r2SCAN gives F_i in Pt4Sr2Si2As (I-4m2) a volume occupied by a single inserted F atom of 20.3 Å³ and a net spin moment change of the simulation cell after inserting one fluorine atom of 0.00 μ_B.